Calculated properties

Calculations on AgS₂IO₈ (C2/m) with r²SCAN+rVV10 yield a mean Bader basin volume (Ag) of 18.0 Å³, a mean Bader basin volume (S) of 3.6 Å³, a mean Bader basin volume (I) of 24.6 Å³ and a mean Bader basin volume (O) of 14.4 Å³.
Calculations on the tungsten germanide W₅Ge₃ (I4/mcm) with r2SCAN yield a density of 15.62 g/cm³, an energy above competing phases of 225 meV/atom, a cohesive energy of 6.21 eV/atom and a states at Fermi level of 0.50 per eV per atom.
With r²SCAN + SOC, we obtain for electron carriers in lithium tantalum oxide LiTaO₃ (Cmcm) a Seebeck coefficient at 300 K (doping 1e+18 per cm³) of -478 μV/K, a Seebeck coefficient at 300 K (doping 1e+19 per cm³) of -284 μV/K, a Seebeck coefficient at 300 K (doping 1e+20 per cm³) of -125 μV/K and a Seebeck coefficient at 300 K (doping 1e+21 per cm³) of -33 μV/K.
With r2SCAN, we obtain for CaNiSn intermetallic (Pnma) a states at Fermi level with spin-orbit coupling of 0.55 per eV per atom.
Calculations on the sodium gallium tungsten oxide NaGaWO₅ (C2/c) with r2SCAN yield a field gradient Vzz (Na) of 1.17 ×10²¹ V/m², a field gradient's asymmetry (Na) of 0.14, a quadrupole coupling size (Na) of 2.94 MHz, a highest NQR line (Na) of 1.48 MHz, a field gradient Vzz (Ga) of -1.98 ×10²¹ V/m² and a field gradient's asymmetry (Ga) of 0.85.
With r2SCAN, we obtain for CsBr3 (Pnma) a bulk modulus of 9 GPa.
With r2SCAN, we obtain for the (001) face of calcium lead ruthenium oxide CaPb₂RuO₆ (P2₁/c) a surface energy of 0.70 J/m².
Calculations on the niobium carbide Nb₂C (P3̄m1) (under uniaxial strain of -1.2% in the [0001] direction) with r2SCAN yield a lowest optical phonon at the zone centre (negative if imaginary) of 156.6 cm⁻¹.